First-principles data

Task: estimate the DFT (r2SCAN) result for BCGa2La6 [Cm, No. 8] (remark: doubtful: the cell and its end members may not have kept one structure).
Answer: energy of mixing from La3GaC and La3GaB in the C2/m structure 0.570 meV/atom